First-principles data

r2SCAN meta-GGA gives ZrTiIr (space group I4mm) a net magnetic moment of 0.00 μB/formula unit.
r2SCAN meta-GGA gives AlNiPt$_2$ (space group #139) (remark: the magnetic order is undecided) a total spin moment per formula unit of 0.98 μB.
r2SCAN meta-GGA gives YIn3O6 (space group Pmc21) a total spin moment per formula unit of 0.00 μB.
r2SCAN meta-GGA predicts that Mg3B2N4 (space group Pnna) has a net magnetic moment of 0.00 μB per formula unit.
r2SCAN meta-GGA gives Ru$_3$Ti$_3$Ge$_2$Si (space group #189) a magnetic moment per formula unit of 0.00 μB.
HSE06+D3 predicts that monoclinic ScOF has a magnetic moment of 0.00 μB/formula unit.
r2SCAN meta-GGA predicts that CdCs$_6$Se$_4$ (space group #186) has a total spin moment per formula unit of 0.00 μB.
r2SCAN meta-GGA predicts that MnThSiN (space group #129) has a net moment per formula unit of 0.00 μB.
r2SCAN meta-GGA predicts that La3CoIn (space group P63/mmc) has a net magnetic moment of 0.00 μB/formula unit.
r2SCAN meta-GGA gives LaSc4S6 (space group Cmcm) a total magnetic moment of 0.00 μB per formula unit.
r2SCAN+rVV10 gives SnCa$_2$S$_4$ (space group #12) a total magnetic moment per formula unit of 0.00 μ_B.
r2SCAN meta-GGA gives Sn$_3$CoMn$_2$ (space group #65) a total magnetic moment of 8.2 μB per formula unit.